Simulation summary

Calculations on MoTaSrBaO6 (space group P6_3/mmc) with DFT-r2SCAN yield a magnetic moment per formula unit of 0.00 μB.
Calculations on Y3CTe (space group Cmcm) with DFT-r2SCAN (remark: the magnetic order is undecided) yield a net magnetic moment of 0.55 μB/formula unit.
With MS2, we obtain for MnCdSi (space group P4/nmm) (remark: not the ground state) a net magnetic moment of 2.63 μB per formula unit.
Calculations on AgNOF4 (space group P2_1/c) with DFT-HSE06 yield a total spin moment of 0.00 μB per formula unit.
Calculations on Rh2Se3 (space group Pbcn) with r2SCAN+rVV10 yield a total magnetic moment per formula unit of 0.00 μB.
Calculations on Rh2FeCuO5 (space group P6_3/mmc) with r2SCAN+U+rVV10 (remark: the magnetic order is undecided) yield a total spin moment of 0.00 μB per formula unit.
Calculations on Cu2PtMn (space group P4/mmm) with HISS yield a magnetic moment of 4.8 μB per formula unit.
With DFT-r2SCAN, we obtain for AlTa2ZrC2 (space group P6_3/mmc) a total magnetic moment per formula unit of 0.00 μB.